PBEsol predicts that the (11-20) surface of Co2NiSi6 (P-3m1) (5.7 Å film) has a γ<sub>surf</sub> of 1.89 J/m².
r2SCAN predicts that the (001) facet of Sr<sub>2</sub>PdAs (No. 59) has a γ<sub>surf</sub> of 0.47 J/m².
r2SCAN gives the (0001) surface of LiNdS2 (R-3m) a γ<sub>surf</sub> of 0.31 J/m².
PBEsol gives the (11-20) facet of GaAlN<sub>2</sub> (No. 156) (film thickness 9.5 Å) (remark: doubtful: it includes the strain energy of another functional's geometry) a γ<sub>surf</sub> of 2.09 J/m².